Within LDA, cubic Li$_{3}$Sb (#225) is found to have a cell volume of 262.1 Å³ and a number of atoms in the cell of 16.
Within r2SCAN, orthorhombic ZnRhRuZr (#47) is found to have a cell volume of 60.77 Å³, a number of atoms in the cell of 4 and a volume per atom of 15.19 Å³.
Within r2SCAN, hexagonal Al$_{3}$MnHf$_{3}$Si$_{2}$ (#189) is found to have a cell volume of 146.2 Å³ and a number of formula units Z of 1.
Within r2SCAN+rVV10, tetragonal Sn$_{5}$La (#123) is found to have a unit cell volume of 168.7 Å³ and a number of atoms in the cell of 6.
Within MACE-MPA-0 (machine-learned potential), trigonal Ti$_{2}$TaPb$_{3}$O$_{9}$ (#164) is found to have a volume of the unit cell of 195.3 Å³ and a number of atoms in the cell of 15.
Within PBEsol, cubic SnTiSr$_{2}$O$_{6}$ (#225) is found to have a cell volume V (40 atoms) of 504.5 Å³.
orthorhombic IrCo$_{5}$MoW (#38) was studied in PET-OMat-S (machine-learned potential), where its conventional cell volume (16 atoms) equals 194.3 Å³.
rhombohedral Th$_{2}$N$_{2}$ClF (#160) was studied in r2SCAN, where its cell volume (hexagonal axes) equals 340.9 Å³ and its number of formula units Z equals 3.
rhombohedral ordered Ga$_{0.5}$Al$_{1.5}$O$_{3}$ (#148) was studied in r2SCAN, where its cell volume (hexagonal axes) equals 526.8 Å³ and its number of atoms in the cell equals 60.
Within MACE-MPA-0 (machine-learned potential), trigonal WTaN$_{2}$ (#156) is found to have a unit cell volume of 48.78 Å³, a number of formula units Z of 1 and a volume per atom of 12.20 Å³.
Within HSE06+D3, CIN (Pmmn) is found to have a unit cell volume (Z = 2) of 173.9 Å³ and a volume per atom of 28.98 Å³.
trigonal NbSi$_{4}$C$_{5}$ (#156) was studied in PET-OMAD-S (machine-learned potential), where its unit cell volume equals 110.8 Å³, its number of formula units Z equals 1 and its volume per atom equals 11.08 Å³.
SrLa3Al6Th4Si6O10 (R3m) was studied in r2SCAN, where its unit-cell volume (hexagonal axes, Z = 3) equals 1648 Å³ and its volume per atom equals 18.31 Å³.
Within r2SCAN, orthorhombic Al$_{3}$CuMn$_{2}$ (#65) is found to have a conventional cell volume (Z = 2) of 162.0 Å³ and a volume per atom of 13.50 Å³.
cubic CaF$_{2}$ (#225) was studied in LDA, where its unit cell volume (Z = 4) equals 151.0 Å³ and its volume per atom equals 12.58 Å³.
rhombohedral AgCu$_{3}$InMg (#160) was studied in HSE06, where its cell volume V (hexagonal axes, 18 atoms) equals 287.5 Å³.